Within r²SCAN, Ta2C (P63mc) is found to have a cell volume V (Z = 6) of 248.8 Å³.
Within r²SCAN, NbIr2Al5 (I4/mmm) is found to have a cell volume (16 atoms) of 238.3 Å³.
Within r2SCAN+rVV10, Y2Th2GeTe5 (P2/m) is found to have a unit cell volume of 346.3 Å³ and a number of formula units Z of 1.
Within r2SCAN+rVV10, KSi4(SeH)3Se7 (R3) is found to have a unit cell volume (hexagonal axes, Z = 3) of 1556 Å³ and a volume per atom of 28.82 Å³.
Within HSE06, In2Ga2P2SbAs (P2) is found to have a cell volume of 205.6 Å³ and a number of formula units Z of 1.
TiCo2Cu (P3m1) was studied in EAM (force field), where its volume of the unit cell equals 52.19 Å³ and its number of atoms in the cell equals 4.
TiBe8Ge7P16 (P-4) was studied in r2SCANh, where its unit cell volume (Z = 1) equals 561.3 Å³.
Fe2As (P4/nmm) was studied in BEEF-vdW, where its volume of the unit cell equals 82.32 Å³, its number of formula units Z equals 2 and its volume per atom equals 13.72 Å³.
CsAgAlF6 (C2) was studied in HSE06, where its cell volume equals 339.1 Å³ and its number of formula units Z equals 2.
Within r²SCAN, RuAg (Pm-3m) is found to have a cell volume V of 30.55 Å³ and a number of atoms in the cell of 2.
Within r²SCAN, MgPtP (Pmc21) is found to have a volume of the conventional unit cell of 204.2 Å³ and a number of atoms in the cell of 12.
Within SevenNet-l3i5 (machine-learned potential), matlockite-type BaFCl is found to have a cell volume of 146.1 Å³ and a number of atoms in the cell of 6.